## In₂SbAs (space group P6̄m2, no. 187)
r2SCAN results
unit-cell volume: 310.9 Å³
number of formula units Z: 3

## AlB3N3Sb (space group Pmm2)
PBE+D3(BJ) results
volume of the conventional unit cell (8 atoms): 145.0 Å³
volume per atom: 18.13 Å³